Simulation summary

Sr3LaFe4O12 (Im-3m)
functional: r2SCAN+U
elastic constant (C11): 288 GPa
elastic constant (C12): 116 GPa
elastic constant (C44): 109 GPa

Sc8MgIr2 (C2/m)
functional: r²SCAN
elastic constant (C11): 104 GPa
elastic constant (C12): 46.1 GPa
elastic constant (C13): 29.0 GPa
elastic constant (C22): 122 GPa
elastic constant (C23): 56.8 GPa
elastic constant (C33): 103 GPa